Simulation summary

Crystal & Space group & Method & Result \\
\hline
Ir2 Ni1 Pt1 Si4 & #6 & DFT (PBEsol) & unit-cell volume 110.7 Å³; number of formula units Z 1 \\
rock-salt HfC & Fm-3m & DFT (PBEsol) & volume of the unit cell 98.02 Å³; number of formula units Z 4 \\
MgHg3S4 & C2/m & r2SCAN+rVV10+SOC & cell volume 336.6 Å³; number of formula units Z 2; volume per atom 21.04 Å³ \\
At1 Br2 Cl1 & #36 & PET-MAD-S 1.6+D3(BJ) (machine-learned potential) & unit cell volume (Z = 4) 536.8 Å³ \\
Sr2H3Br & P-3m1 & r2SCAN meta-GGA & unit cell volume 108.4 Å³; number of formula units Z 1; volume per atom 18.07 Å³ \\
Cl2 In2 Sr1 Te2 & #156 & r2SCAN+rVV10 & unit cell volume 236.2 Å³; number of formula units Z 1; volume per atom 33.74 Å³ \\
fluorite-type BaBr₂ & - & PET-OMAD-S (machine-learned potential) & unit cell volume 442.4 Å³; number of atoms in the cell 12 \\
Cd5 Hg3 S7 Se1 & #160 & DFT-LDA & volume of the unit cell (hexagonal axes) 1189 Å³; number of formula units Z 3 \\
Ba1 Na1 Se3 Y1 & #63 & MACE-MPA-0 (machine-learned potential) & cell volume V (24 atoms) 691.4 Å³ \\
rutile (TiO₂) & - & SevenNet-l3i5+D3(BJ) (machine-learned potential) & unit cell volume 63.09 Å³; number of atoms in the cell 6 \\
Au1 Ba1 F6 & #12 & r2SCAN meta-GGA & unit cell volume (16 atoms) 275.0 Å³ \\
Nb6 S8 Ti1 & #10 & r2SCAN meta-GGA & cell volume V 248.1 Å³; number of formula units Z 1 \\
Pb2MgI6 & P-31m & rVV10 & unit cell volume (Z = 1) 365.8 Å³; volume per atom 40.64 Å³ \\
Ca6 N12 Ti5 V1 & #25 & r2SCAN meta-GGA & unit cell volume 316.8 Å³; number of formula units Z 1 \\
As3 Mn4 Sb1 & #187 & r2SCAN meta-GGA & volume of the conventional unit cell 147.8 Å³; number of formula units Z 1; volume per atom 18.47 Å³ \\
La2 Pt6 Sn1 & #12 & r2SCAN meta-GGA & cell volume V 361.4 Å³; number of atoms in the cell 18 \\
Cd4 S1 Se1 Te2 & #111 & PET-OMat-S+D3(BJ) (machine-learned potential) & volume of the conventional unit cell 245.2 Å³; number of formula units Z 1; volume per atom 30.65 Å³ \\
La2 O1 & #123 & r2SCAN meta-GGA & unit cell volume (3 atoms) 69.24 Å³ \\
ThCr2Si2-type BaRu₂As₂ & - & r2SCAN meta-GGA & cell volume V 214.8 Å³; number of atoms in the cell 10 \\
Sr2Ag2AsPO8 & Amm2 & PET-MAD-S 1.6 (machine-learned potential) & volume of the conventional unit cell (Z = 2) 409.8 Å³ \\
Al5 Ga3 O12 & #146 & HSE06 hybrid DFT & unit cell volume (hexagonal axes, 60 atoms) 532.8 Å³ \\
In1 K1 Mo2 O8 & #164 & r2SCAN meta-GGA & cell volume V (Z = 1) 212.9 Å³ \\
Au2 La1 Li2 & #139 & GAM & unit cell volume (Z = 2) 231.7 Å³; volume per atom 23.17 Å³ \\
Cd3 Te4 Zn1 & #215 & rev-vdW-DF2 & cell volume V (8 atoms) 274.4 Å³; volume per atom 34.30 Å³ \\